{"compound": "Ge₂Mo₃SiTi₃", "space_group": "No. 189", "method": "DFT-PBEsol", "lowest optical phonon at the zone centre (negative if imaginary) [cm⁻¹]": 128.7, "resistivity from phonons at 300 K (in the basal plane) [μΩ cm]": 178.4, "resistivity from phonons at 300 K (along c) [μΩ cm]": 57.20, "electron-phonon coupling constant λ": 1.036, "electrons' mean free path at 300 K [nm]": 1.510}
{"compound": "warwickite-type BGaMgO₄", "method": "DD-r2SCANH with spin-orbit coupling", "calculated band gap [eV]": 7.09}